Calculated properties

Task: estimate the DFT-r2SCAN result for YTaSi in No. 129.
Answer: site-projected magnetic moment of Y 0.22 μB and site-projected magnetic moment of Ta 0.03 μB

Task: estimate the DFT-r2SCAN result for V12MnGa3 in No. 47.
Answer: site-projected magnetic moment of Mn -2.35 μB

Task: estimate the DFT-r2SCAN result for La3Ni2Pt13 in P6/mmm.
Answer: site-projected magnetic moment of Ni 0.41 μB

Q: What does DFT-r2SCAN give for Ni4PtGa in No. 74?
A: The site-projected magnetic moment of Pt is 0.34 μB.

Q: What does r2SCAN+U give for RbCe(SO4)2·H2O in No. 14?
A: The site-projected magnetic moment of Ce is 0.95 μB.

Task: estimate the r2SCAN+U result for TlNiF6 in No. 2.
Answer: site-projected magnetic moment of Ni 0.94 μB

Q: What does r2SCAN+U give for Rb3CeY2O6 in C2/m?
A: The site-projected magnetic moment of Ce is 0.93 μB.

Task: estimate the DFT-r2SCAN result for Ti3VNi12 in No. 123.
Answer: site-projected magnetic moment of V 1.13 μB